At the DFT-r2SCAN level, ThNiSn in F-43m shows a theoretical density of 9.63 g/cm3, an energy relative to competing phases of -107 meV atom⁻¹ and an atomisation energy per atom of 5.35 eV atom⁻¹.